Calculated properties

## calcite-type scandium borate, at T = 600 K
r²SCAN results
cubic forces at classical thermal displacements percent of harmonic: 19
four phonon percent of heat carrying phonons scattering: 10
tunnelling percent of conductivity: 7

## Cl2F6K3W in P-3m1, no. 164
r2SCAN+U results
electrons per atom (filled shells, K 3p): 6.0
band centre from the valence band top (filled shells, K 3p): -12.21 eV
electrons per atom (filled shells, W 5d): 2.9
band centre from the valence band top (filled shells, W 5d): -5.80 eV
electrons per atom (filled shells, Cl 3p): 5.8
band centre from the valence band top (filled shells, Cl 3p): -1.31 eV

## ClNZn2(110) slab in Pna2_1, no. 33
r²SCAN results
surface energy: 0.71 J/m2

## C13H9NO2 in P2_1, no. 4
r2SCAN+rVV10 results
electron density of states mass: 9.5 m_e
effective density of conduction states at 300 K: 7.3e+20 per cm³
distance to the next conduction band: 0.00 eV
hole mass: 23 m_e
hole density of states mass: 17 m_e
effective density of valence states at 300 K: 1.7e+21 per cm³

## IrTaO4 in I41md, Ir vacancy, in the growth that favours it most
r2SCAN with HSE06 band edges results
remark: further charges may be stable; The perfect crystal gains by a distortion that a defect or a carrier set off in another calculation, so it is probably unstable at 0 K, and these numbers are for the undistorted form
formation energy with Fermi level in mid gap: -1.29 eV

## Pr2Mn2O3Se2 in I4/mmm
r²SCAN results
mean on site force constant (Pr): 188 N/m
mean on site force constant (Mn): 100 N/m
mean on site force constant (O): 152 N/m
mean on site force constant (Se): 80 N/m

## F6FeSr in P-1, no. 2
r2SCAN+U results
electron density of states mass: 4.3 m_e
effective density of conduction states at 300 K: 2.3e+20 per cm³
distance to the conduction bottom of the other spin: 1.83 eV
hole mass: 2.7 m_e
hole density of states mass: 5.1 m_e
effective density of valence states at 300 K: 2.9e+20 per cm³

## antiperovskite Mn3NSn, isolated Si solute atom
r²SCAN results
remark: it replaces Sn; with a chemical potential of -0.14 eV for the replaced atom
heat of solution from its element: -0.10 eV

## a-Al–N–O (42.9 at.% Al, 14.3 at.% N and 42.9 at.% O), substitutional C on the N site
HSE results
remark: this method missed its lab check in oxides; a learned potential made the glass; often inside a band
standard deviation over sites of the vertical level above valence band (charge +1 to +2): 0.33 eV

## K3CuMg2F9 in C2/m
r²SCAN results
distance to the next valence band of its spin: 0.72 eV

## BaPt2Zn3 in P6/mmm
r²SCAN results
mean Bader basin volume (Ba): 25.5 Å³
mean Bader basin volume (Pt): 23.3 Å³
mean Bader basin volume (Zn): 15.1 Å³

## B2CrMo2 in Immm, no. 71
r2SCAN + spin-orbit coupling results
orbital moments (spins along c, Cr): 0.002 μB

## F6Hg3S2Si in P-3m1, no. 164
HSE results
computed least direct gap: 4.80 eV
computed band gap with spin-orbit coupling: 4.42 eV
computed least direct gap with spin-orbit coupling: 4.80 eV

## R-3m PdCoO2(01-15) on I23 Bi12SiO20(100)
r2SCAN+rVV10 results
shortest distance across: 1.93 Å
interface dipole: 0.85 eV

## La6GeSb2 in Amm2
r2SCAN+rVV10 results
nearest neighbours (La–Ge): 3.08 Å
nearest neighbours (La–Sb): 3.30 Å
nearest neighbours (La–La): 3.39 Å

## GaNbS5W in P6_3mc, no. 186
r2SCAN+rVV10 results
computed band gap: 0.00 eV